Calculated properties

1. SrMn6O12 (C2/m): r2SCAN+U ratio of bulk to shear moduli (K/G) 2.38, longitudinal speed of sound 6.58 km s⁻¹, shear sound velocity 3.41 km s⁻¹, Debye sound velocity vD 3.82 km s⁻¹, T_Debye 513 K, minimum lattice thermal conductivity 1.5 W/m·K